First-principles data

compound; space group; method; remark; total magnetic moment [μB per formula unit]
Eu3HSCl5; Cm; r²SCAN+rVV10; -; 21.0
orthorhombic YHf2Au7; Pmmn; r2SCAN; -; 0.00
Y2SbO5; I4mm; r²SCAN+rVV10; -; 0.00
trigonal Li2Rh3Sn; P-3m1; r²SCAN+rVV10; -; 0.00
FeNi5Pd; Imm2; MS-PBEl; another spin order may be lower; 6.95
rhombohedral Rb2TaNbO6; R3m; r²SCANh; -; 0.00
MoPt2-type WPt2; -; r2SCAN; -; 0.00
α-silver metavanadate; C2/c; r²SCAN+rVV10; -; 0.00
triclinic Li2Fe3O5; P1; PBE+U; the magnetic order is undecided; 0.00
orthorhombic Pd2RhTe2Se; Pnma; PBEsol; -; 0.00
trigonal Li2TeBr6; P-31m; r²SCAN+rVV10; -; 0.00
trigonal CdSe (cadmium selenide); P3221; HSE06+D3; -; 0.00
orthorhombic Sc5TiIn6; Immm; vdW-DF; other calculations of this phase find no net moment; 2.01
Ti2Cd3Al; Cmcm; r2SCAN; -; 0.00
rhombohedral V3Mn; R-3m; r2SCAN; -; 0.00
cubic ZrHg3; Pm-3m; r2SCAN; -; 0.00